- TaVS2Se2 (P3m1): DFT (LDA) (remark: another spin order may be lower) magnetic moment 0.76 μB per formula unit
- tetragonal Ag1 Cd2 Fe1 Te4 (I-42m): r2SCAN+rVV10 net moment 0.00 μB/formula unit
- orthorhombic As1 Cr1 O4 (Pnma): DFT (r2SCAN) magnetic moment 0.00 μB per formula unit
- Tm3CdN (Pm-3m): DFT (r2SCAN) (remark: 4f moments left out) total magnetic moment 0.00 μB per formula unit
- huntite-type GdFe₃(BO₃)₄: optB86b-vdW (remark: in its own antiferromagnetic order) total magnetic moment per formula unit 0.00 μB
- rhombohedral As4 Hf8 Pt1 Te8 (R-3m): DFT (r2SCAN) net moment per formula unit 0.00 μB
- tetragonal Br2 Hg2 Se1 (I-4m2): r2SCAN+D4 magnetic moment 0.00 μB per formula unit
- hexagonal Ga1 Ti2 (P6₃/mmc): RPBE magnetic moment 0.00 μB/formula unit
- orthorhombic Cs1 F6 Fe1 Ni1 (Imma): PBE+U magnetic moment per formula unit 0.00 μB
- monoclinic C2 Na1 O4 Zr4 (P2/m): DFT (r2SCAN) magnetic moment per formula unit 0.00 μB
- TlCaI3 (Pnma): r2SCAN+rVV10 net moment 0.00 μB/formula unit
- hexagonal Ag1 Ni1 (P-6m2): DFT-PBE (remark: doubtful) net magnetic moment 0.21 μB/formula unit